First-principles data

According to r2SCAN+rVV10, AlH5C6OCl2 (space group P-1) has a Vzz at the Al nucleus of 2.73 ×10²¹ V/m², an EFG asymmetry parameter η at the Al site of 0.32, an absolute value of the nuclear quadrupole coupling constant of aluminum of 9.69 MHz, a max. NQR freq. (Al) of 2.85 MHz, a Vzz at the O nucleus of 13.0 ×10²¹ V/m² and an EFG asymmetry parameter η at the O site of 0.56. According to r2SCAN meta-GGA, La2ScNi9 (space group R-3m) (remark: metallic, and in good metals electrons carry most of the heat) has a Pugh's ratio B/G of 2.82, a P-wave velocity VP of 4.86 km s⁻¹, a shear sound velocity of 2.38 km s⁻¹, a mean acoustic wave velocity of 2.68 km s⁻¹, a Debye temperature TD of 328 K and a lower limit of lattice thermal conductivity of 0.91 W m-1 K-1. At the DFT (PBEsol) level, NbWMn2 (space group Fm-3m, No. 225) shows an atomic volume of 13 Å³/atom. According to r2SCAN+rVV10, hexagonal Tm(10-11) on α-CaF2(111) has a shortest distance across the interface of 2.23 Å and an interface dipole (ID) of 1.44 eV.